DFT results

We ran HSE06 hybrid DFT on SrPtGeSi2 [Fmm2] and found that its volume of the unit cell (20 atoms) is 382.1 Å³.
When the sodium thallium indium bromide Na₂TlInBr₄ [No. 74] is calculated with HSE06 hybrid DFT, the unit cell volume is 1035 Å³ and the number of atoms in the cell is 32.
When the indium tungsten oxide InWO₃ [No. 15] is calculated with r2SCAN meta-GGA, the unit cell volume is 1638 Å³, the number of formula units Z is 24 and the volume per atom is 13.65 Å³.
When SnS3 [P-3] is calculated with r2SCAN+rVV10, the cell volume (Z = 6) is 565.7 Å³.
We ran PET-MAD-S 1.6 (machine-learned potential) on CsAuF6 [R-3] and found that its unit-cell volume (hexagonal axes, Z = 3) is 426.6 Å³.
We ran MS2 on RuWCN [No. 25] and found that its unit cell volume is 40.00 Å³, its number of formula units Z is 1 and its volume per atom is 10.00 Å³.
We ran DFT (PBEsol) on Zr3In2Ga [P4/mmm] and found that its cell volume is 121.3 Å³ and its number of formula units Z is 1.
When trirutile CoTa₂O₆ is calculated with HSE06+D3 (remark: D3 may have made this false), the cell volume (18 atoms) is 202.7 Å³.
When Au₃Ag₄Sn₂ intermetallic [No. 12] is calculated with PET-OMAD-S (machine-learned potential), the conventional cell volume (Z = 2) is 324.9 Å³.
We ran r2SCAN+rVV10 on Tl2YAuTe3 [P21/m] and found that its unit cell volume is 438.1 Å³ and its number of formula units Z is 2.
We ran SCAN on the scandium iridium hydride ScIr₃H [No. 221] and found that its volume of the conventional unit cell is 61.20 Å³, its number of atoms in the cell is 5 and its volume per atom is 12.24 Å³.
When CaRu2As2 [I4/mmm] is calculated with r2SCAN meta-GGA, the volume of the conventional unit cell is 181.0 Å³ and the number of formula units Z is 2.
We ran DFT (PBE) on L12 FeNi₃ [No. 221] and found that its volume of the conventional unit cell (4 atoms) is 44.62 Å³ and its volume per atom is 11.16 Å³.
When Na4HClBr2 [P2/m] is calculated with r2SCAN+D4, the volume of the conventional unit cell (Z = 1) is 180.0 Å³ and the volume per atom is 22.50 Å³.
We ran DFT-LDA on ordered Ge₀.₈Sn₀.₂Se₀.₂Te₀.₈ [No. 160] and found that its volume of the unit cell (hexagonal axes, 30 atoms) is 779.5 Å³.
We ran HSE06 hybrid DFT on the zinc oxide ZnO₂ [No. 205] and found that its cell volume V is 117.3 Å³ and its number of formula units Z is 4.
When the calcium ruthenium nitride Ca₂RuN₂ [No. 139] is calculated with r2SCAN meta-GGA, the unit cell volume is 159.7 Å³, the number of formula units Z is 2 and the volume per atom is 15.97 Å³.
We ran DFT-LDA on RuRhGa₂ intermetallic [No. 123] and found that its volume of the conventional unit cell is 52.35 Å³ and its number of formula units Z is 1.
We ran DFT (PBEsol) on Si-XII and found that its volume of the conventional unit cell (hexagonal axes) is 427.4 Å³ and its number of atoms in the cell is 24.
When the strontium gallium technetium oxide Sr₂GaTcO₆ [No. 123] is calculated with r2SCAN meta-GGA, the volume of the unit cell (10 atoms) is 119.8 Å³.
We ran r2SCAN meta-GGA on V₂Co intermetallic [No. 136] and found that its volume of the unit cell (30 atoms) is 361.8 Å³ and its volume per atom is 12.06 Å³.
We ran r2SCAN+D3(BJ) on Sc₂O₂ClBr [No. 25] and found that its conventional cell volume is 115.8 Å³ and its number of formula units Z is 1.
We ran DFT (PBEsol) on Ag₅In intermetallic [No. 189] and found that its volume of the conventional unit cell is 104.0 Å³ and its number of atoms in the cell is 6.
When Sc5Co2Te [I4/mcm] is calculated with r2SCAN meta-GGA, the volume of the conventional unit cell (Z = 4) is 637.8 Å³.